DFT results

Formula  Space group  Method  Remark  Result  experiment
KAuI2  P63/mmc, #194  PET-MAD-S 1.6 (machine-learned potential)  doubtful: it relaxed to a cell whose proportions differ from the given one's by over 8%  C44 1.42 GPa; ν_VRH 0.385; isotropic aggregate V_P 1.658 km s⁻¹; transverse elastic wave velocity in the polycrystal 0.716 km s⁻¹; θ_D from the mean sound velocity 64.25 K  -
CsCuO2  Cmcm, #63  AMSET without the carriers' screening of phonons (r2SCAN's bands fitted to HSE06's, with spin-orbit coupling)  -  μ_p at 300 K from AMSET 1 cm²/(V s); peak thermoelectric power factor (PF) for holes calculated with AMSET at 300 K 1.9 μW/(cm K²); AMSET-predicted Seebeck coefficient α at n_h = 10¹⁹ cm⁻³ and T = 300 K 495 μV K⁻¹; peak p-type ZT at 300 K with an assumed lattice thermal conductivity 0.06; AMSET hole mobility along the second-best axis at 300 K 1 cm²/(V s); hole POP scattering rate at 300 K (undoped crystal) 547.2 per ps  -
wolframite InTaO4  P2/c  r2SCAN meta-GGA  -  direction-averaged optical dielectric constant 4.494; long-wavelength refractive index n_∞ averaged over polarisation directions 2.120  -
KVPO4·H2O  Pmn21, #31  r2SCAN+U shifted to the HSE06 gap  -  refractive index in the long-wavelength limit 1.64; clamped-ion dielectric permittivity ε(∞) 2.68; refractive index at 589 nm 1.65; double refraction at long wavelengths 0.023; birefringence at 589 nm 0.025; Abbe number 61  -
TiCuPtAl  F-43m, #216  HSE06 hybrid DFT  -  volume 14.3 Å³ per atom  -
Y2O3  R-3, #148  r2SCAN meta-GGA  -  shear modulus G 64 GPa; Young's modulus E 168 GPa  Y2O3 (Ia-3): Young's modulus = 171.91 GPa (ceramic, dynamic elastic sphere resonance); Y2O3 (cubic, Ia-3): shear modulus = 66.3 GPa
schafarzikite-type ZnSb2O4  -  r2SCAN+rVV10 with the gap of HSE06, with independent particles  -  imaginary refractive index k of the film at 193 nm 1.15; n_film(193 nm) 1.97  -
Y3Mn2Ni7  R-3m  r2SCAN meta-GGA  -  magnetization M 0.00 μB per atom  -